We ran DFT-r2SCAN on ZnGaAl6 (#123) and found that its modulus of rigidity (G) is 35.2 GPa, its tensile modulus is 93.0 GPa, its Poisson coefficient is 0.32, its calculated density is 3.89 g/cm³, its bulk modulus (K) is 86.3 GPa and its A^U is 0.00.

We ran DFT-r2SCAN on Ta11CoSi4 (#2) and found that its modulus of rigidity (G) is 92 GPa and its tensile modulus is 240 GPa.

When Si7C (#215) is calculated with DFT-r2SCAN, the modulus of rigidity (G) is 81.9 GPa, the tensile modulus is 198 GPa, the Poisson coefficient is 0.21, the calculated density is 2.50 g/cm³, the bulk modulus (K) is 113 GPa and the A^U is 0.23.

We ran DFT-r2SCAN on FeCuZn6 (P4/mmm) and found that its modulus of rigidity (G) is 46.7 GPa, its tensile modulus is 124 GPa, its Poisson coefficient is 0.32, its calculated density is 8.09 g/cm³, its bulk modulus (K) is 116 GPa and its A^U is 1.2.

When BaTb2PdO5 (#62) is calculated with DFT-r2SCAN, the modulus of rigidity (G) is 59 GPa and the tensile modulus is 152 GPa.

We ran DFT-r2SCAN on V2Ga3 (#83) and found that its modulus of rigidity (G) is 79.4 GPa, its tensile modulus is 196 GPa, its Poisson coefficient is 0.23, its calculated density is 7.22 g/cm³, its bulk modulus (K) is 123 GPa and its A^U is 0.41.

When Fe4Ge (I4/m) is calculated with DFT-r2SCAN, the modulus of rigidity (G) is 56 GPa.

We ran DFT-r2SCAN on CdAl4Sb4S (#160) and found that its modulus of rigidity (G) is 29 GPa and its tensile modulus is 75 GPa.

We ran DFT-r2SCAN on NaZnAs (#129) and found that its modulus of rigidity (G) is 25 GPa and its tensile modulus is 64 GPa.

When Ba2GaBi5 (I4mm) is calculated with r2SCAN+rVV10, the modulus of rigidity (G) is 10.0 GPa, the tensile modulus is 25.8 GPa, the Poisson coefficient is 0.30 and the calculated density is 8.23 g/cm³.

When NiCoF4 (#65) is calculated with r2SCAN+U, the modulus of rigidity (G) is 35.6 GPa, the tensile modulus is 97.1 GPa, the Poisson coefficient is 0.37, the calculated density is 4.69 g/cm³, the bulk modulus (K) is 119 GPa and the A^U is 5.1.

We ran DFT-r2SCAN on KAgF3 (#62) and found that its modulus of rigidity (G) is 14.8 GPa, its tensile modulus is 40.4 GPa, its Poisson coefficient is 0.36, its calculated density is 4.21 g/cm³, its bulk modulus (K) is 47.4 GPa and its A^U is 0.94.

When CaLaGa2 (#38) is calculated with DFT-r2SCAN, the modulus of rigidity (G) is 28.6 GPa, the tensile modulus is 71.4 GPa, the Poisson coefficient is 0.25, the calculated density is 4.85 g/cm³, the bulk modulus (K) is 47.1 GPa and the A^U is 0.52.

We ran DFT-r2SCAN on V4Mn3Co (#47) and found that its modulus of rigidity (G) is 94.6 GPa, its tensile modulus is 213 GPa, its Poisson coefficient is 0.13, its calculated density is 7.01 g/cm³, its bulk modulus (K) is 94.2 GPa and its A^U is 0.08.

We ran DFT-r2SCAN on Zn2HfF8 (C2/m) and found that its modulus of rigidity (G) is 26.1 GPa, its tensile modulus is 69.9 GPa, its Poisson coefficient is 0.34, its calculated density is 5.53 g/cm³, its bulk modulus (K) is 67.2 GPa and its A^U is 2.5.

We ran DFT-r2SCAN on TiPdPt (#62) and found that its modulus of rigidity (G) is 56.0 GPa, its tensile modulus is 154 GPa, its Poisson coefficient is 0.37, its calculated density is 12.7 g/cm³, its bulk modulus (K) is 201 GPa and its A^U is 0.44.